Calculated properties

PET-OMAD-S (machine-learned potential) predicts that 2H-CuO$_2$Y has an entropy S at T = 298.15 K of 94.60 J/(mol K).
r2SCAN meta-GGA predicts that rhombohedral H$_6$LuRh (space group #166) has an entropy S at T = 298.15 K of 119.44 J/(mol K).
DFT (PBEsol) predicts that hexagonal scandium monosulfide (ScS) (space group #194) has an entropy S at T = 298.15 K of 49.50 J/(mol K).
DFT (PBEsol) predicts that trigonal As$_2$B$_3$Sb (space group #156) has an entropy S at T = 298.15 K of 106.38 J/(mol K).
PET-OMAD-S (machine-learned potential) predicts that rhombohedral InN$_4$Sc$_2$Y (space group #166) has an entropy S at T = 298.15 K of 153.76 J/(mol K).
r2SCAN meta-GGA gives trigonal AlCNSi (space group #156) an entropy S at T = 298.15 K of 36.440 J/(mol K).
PET-OMAD-S (machine-learned potential) predicts that rhombohedral ordered Sc$_{0.5}$Al$_{0.5}$N (space group #160) has an entropy S at T = 298.15 K of 26.94 J/(mol K).
r2SCAN meta-GGA predicts that CaIn2As2 (space group R-3m) has an entropy S at T = 298.15 K of 190.95 J/(mol K).
PET-OMAD-S (machine-learned potential) predicts that trigonal Pb$_3$S$_2$Se (space group #164) has an entropy S at T = 298.15 K of 292.02 J/(mol K).
r2SCAN meta-GGA predicts that alpha2-trititanium aluminide (Ti3Al) has an entropy S at T = 298.15 K of 97.64 J/(mol K).
PET-OMAD-S (machine-learned potential) gives trigonal ordered In$_{0.5}$Ga$_{0.5}$P$_{0.5}$As$_{0.5}$ (space group #156) an entropy S at T = 298.15 K of 66.98 J/(mol K).
r2SCAN meta-GGA predicts that MoPt (space group P4/mmm) has an entropy S at T = 298.15 K of 73.56 J/(mol K).